| compound | space group | case | theory | remark | result | observed |
|---|---|---|---|---|---|---|
| Cr₂(SO₄)₃ (chromic sulfate) | No. 148 | - | r2SCAN+U | - | mean electron effective mass 4.40 m_e | - |
| AlInGa2N2As2 | Pm | +3% biaxial strain in the (001) plane | PET-OMat-S (machine-learned potential) | without LO-TO splitting | highest zone-center phonon frequency 515 cm-1 | - |
| CoNi₂Zn₄ | No. 139 | - | DFT-r2SCAN | - | formation energy -0.10 eV/atom | - |
| Ti₂In₃ | No. 83 | - | DFT-r2SCAN | - | volume 19.9 Å³/atom | - |
| cristobalite-type germania | No. 92 | -1% uniaxial deformation along [100] | DFT-HSE06 | - | lattice constant c 7.230 Å; density 3.736 g/cm³; mean distance to the nearest neighbour 1.736 Å; shortest distance from Ge to its first shell of neighbours 1.735 Å; longest distance from Ge to its first shell of neighbours 1.738 Å; mean transverse strain 0.127 % | unstrained GeO2 (phase not stated): density = 4.28 g/cm³; unstrained GeO2 (α-cristobalite type, P41212): a = 4.99, c = 7.06 Å |
| Mg₂Co₁₂As₇ | No. 174 | - | DFT-r2SCAN | - | resistivity times mean free path along worst axis 103 ×10⁻¹⁶ Ω m²; spin polarisation of current 60 % | - |
| FePt₂Ni | No. 123 | (001) plane strained biaxially by +1.5% | DFT-HSE06 | - | net magnetic moment 1.43 μB/atom | - |
| Tl₃BSe₃ | No. 11 | selenium antisite on the boron site (SeB) | r2SCAN+rVV10 with HSE06 band edges | - | zero phonon line (electron capture at charge +1) 0.65 eV; relaxation energy (electron capture at charge +1) 0.38 eV; mean phonon energy (electron capture at charge +1) 16 meV; lower bound on the Huang Rhys factor (electron capture at charge +1) 24.4; classical barrier to nonradiative capture (electron capture at charge +1) 0.05 eV | - |
| Zr₅Sb₃P | No. 193 | - | DFT-r2SCAN | - | shear modulus 61 GPa; Young's modulus 155 GPa | - |
| Ga₂Al₂B₃As₇ | No. 160 | (0001) plane strained biaxially by +1.5% | DFT-HSE06 | - | lattice constant a 3.789 Å; lattice constant c 64.81 Å; density 4.637 g/cm³; mean distance to the nearest neighbour 2.238 Å; shortest distance from As to its first shell of neighbours 2.062 Å; longest distance from As to its first shell of neighbours 2.465 Å | - |
| Ta₄W₃ | No. 139 | - | DFT-r2SCAN | - | bulk modulus 248 GPa | - |
| PrCr2Si2C | P4/mmm | - | DFT-r2SCAN | - | interband ε2 (3 eV) 15; interband ε2 (5 eV) 11 | - |
| Hg27S26Br | F-43m | - | HSEsol | - | volume 25.4 Å³/atom | - |
| Mg₈IrGa₂ | No. 12 | - | DFT-r2SCAN | - | reflectance (450 nm) 67 %; reflectance (550 nm) 65 %; reflectance (633 nm) 66 %; reflectance (650 nm) 66 % | - |
| Na₃SbO₃ | No. 217 | substitutional chlorine impurity at the oxygen site (ClO) | DFT-HSE06 | - | transition level above valence band (+1/0) 1.96 eV; transition level below conduction band (+1/0) 2.13 eV; transition level above valence band (0/-1) 3.00 eV; transition level below conduction band (0/-1) 1.08 eV | - |
| C₈H₂₂Al₂F₂N₂O₈P₂ | No. 2 | - | r2SCAN+SOC | - | valence spin splitting 0.00 meV; valence spin splitting coefficient α 0.00 eV Å; conduction spin splitting 0.00 meV; conduction spin splitting coefficient α 0.00 eV Å | - |
| Y₄GeO₈ | No. 62 | temperature: 600 K | DFT-r2SCAN | - | frequency below which heat is carried (50%) 81 cm-1; frequency below which heat is carried (90%) 266 cm-1 | - |
| La₅IrAu₂ | No. 55 | - | DFT-r2SCAN | - | wavelength (dip in reflectance) 420 nm; reflectance (dip in reflectance) 34 % | - |
| Nb₂CoSb | No. 11 | - | optPBE-vdW | - | volume 17.9 Å³/atom | - |
| Mg₄Pt₂InAl | No. 187 | substitutional cadmium impurity at the indium site (CdIn), 1-in-4 replacement | DFT-HSE06 | - | density of states within about 0.4 eV of the Fermi level 0.282 states/eV per atom | - |
| SrLaZnRuO₆ | No. 7 | - | DFT-r2SCAN | - | elastic constant (C44) 77.9 GPa; elastic constant (C55) 74.7 GPa; elastic constant (C66) 51.9 GPa; elastic constant (C15) -4.8 GPa; elastic constant (C25) -0.1 GPa; elastic constant (C35) 1.6 GPa | - |
| K₃Tl₃PbBr₈ | No. 166 | - | r2SCAN+rVV10 | - | energy above hull 33 meV/atom; cohesive energy 3.01 eV/atom; density 4.64 g/cm³; formation energy with spin-orbit coupling -1.304 eV/atom | - |
| Li2U4W4O25 | C2/c | - | DFT-r2SCAN | - | energy above hull 0.0 meV/atom; cohesive energy 6.43 eV/atom; density 7.12 g/cm³; formation energy with spin-orbit coupling -2.783 eV/atom | - |
| Ca₂AgCu₄As₃ | No. 21 | substitutional silicon impurity at the arsenic site (SiAs) (4-fold site), 1-in-9 replacement | DFT-PBEsol | - | density of states within about 0.4 eV of the Fermi level 0.316 states/eV per atom | - |